First-principles data

| Compound | Space group | Case | Functional | Remark | Total-energy difference E − E(ordered I212121) [meV/atom] |
|---|---|---|---|---|---|
| AgInTeSe | Cc | ordered P1 structure with 67% unlike-atom pairs | optPBE-vdW | doubtful: it includes the strain energy of another functional's geometry | -4.309 |